{"compound": "AgYS₂", "space_group": "#12", "method": "DFT-PBEsol", "directionally averaged hole effective mass (harmonic mean) [m_e]": 0.435, "Hill shear modulus [GPa]": 22.68, "isotropic Young's modulus in the Voigt–Reuss–Hill (VRH) scheme [GPa]": 60.17, "Poisson's ratio ν_H in the Hill approximation": 0.327, "aggregate compressional wave velocity V_P [km s⁻¹]": 4.256, "isotropic aggregate V_S [km s⁻¹]": 2.159}
{"compound": "Cd₃MgSeTe₃", "space_group": "#160", "method": "GAM", "directionally averaged hole effective mass (harmonic mean) [m_e]": 0.206, "Hill shear modulus [GPa]": 13.39, "isotropic Young's modulus in the Voigt–Reuss–Hill (VRH) scheme [GPa]": 35.11, "C11 [GPa]": 52.35, "C12 [GPa]": 22.24}
{"compound": "As₂S₂Se", "space_group": "#166", "method": "r2SCAN+rVV10+SOC", "directionally averaged hole effective mass (harmonic mean) [m_e]": 0.444}
{"compound": "C₅H₄Br₂OS₂", "space_group": "#15", "method": "GLLB-SC", "directionally averaged hole effective mass (harmonic mean) [m_e]": 1.240}